DFT results

orthorhombic RbAg₂AsS₄ (I222) by r2SCAN+rVV10 → unit cell volume 384.5 Å³, number of atoms in the cell 16, volume per atom 24.03 Å³
Cs4SnTe4 (P-43m) by DFT (PBEsol) → unit cell volume (Z = 1) 439.9 Å³, volume per atom 48.87 Å³
Pd4Au2Ag3 (C2/m) by r2SCAN meta-GGA → unit cell volume (Z = 2) 291.6 Å³
orthorhombic TaTi₃Mo₄ (Pmm2) by PET-OMAD-S (machine-learned potential) → unit cell volume (8 atoms) 127.4 Å³
Au2In (P63/mmc) by PW91 → unit cell volume (Z = 2) 117.6 Å³, volume per atom 19.60 Å³
trigonal Ge₅Si₂C (P3m1) by GFN1-xTB (tight binding) → unit cell volume (Z = 1) 164.1 Å³
ReC2 (P63/mmc) by DFT (PBEsol) → unit cell volume 57.11 Å³, number of formula units Z 2
Zr2Co (Pnma) by r2SCAN meta-GGA → unit cell volume 222.7 Å³, number of formula units Z 4
cubic La₃GdO₆ (Ia3̄) by r2SCAN meta-GGA → unit cell volume 1420 Å³, number of formula units Z 8, volume per atom 17.75 Å³
orthorhombic W₂ReMoSn₂ (Cmcm) by r2SCAN+rVV10 → unit cell volume 438.0 Å³, number of formula units Z 4, volume per atom 18.25 Å³
Sn3SSe2 (P-3m1) by DFT (PBEsol) → unit cell volume (Z = 1) 135.3 Å³
tetragonal MgZn₉Al₂ (I4₁/amd) by r2SCAN meta-GGA → unit cell volume 761.3 Å³, number of formula units Z 4
trigonal Zn₃In₂S₆ (P3m1) by BEEF-vdW → unit cell volume 248.7 Å³, number of formula units Z 1
hexagonal RbY₂TlSe₄ (P6̄m2) by PET-OMAD-S (machine-learned potential) → unit cell volume (Z = 1) 229.4 Å³, volume per atom 28.67 Å³
Sr24MoSi7O7N (P1) by r2SCAN+rVV10 → unit cell volume 1027 Å³, number of formula units Z 1
MgB2F8 (C2/m) by SevenNet-l3i5+D3(BJ) (machine-learned potential) → unit cell volume (22 atoms) 257.6 Å³